First-principles data

We ran HSEsol on HfTi₅C₃ [P31m] and found that its unit-cell volume (9 atoms) is 120.8 Å³.
We ran DFT-r2SCAN on CsWF₇ (cesium heptafluorotungstate(VI)) [Pa3̄] and found that its volume of the conventional unit cell is 1202 Å³, its number of atoms in the cell is 72 and its volume per atom is 16.70 Å³.
When Sc₅Zr₂AlC₆O₂ [I4/mmm] is calculated with DFT-r2SCAN, the unit cell volume is 387.8 Å³, the number of formula units Z is 2 and the volume per atom is 12.12 Å³.
We ran DFT-r2SCAN on TiNbCSi [R3m] and found that its volume of the unit cell (hexagonal axes) is 163.1 Å³ and its number of formula units Z is 3.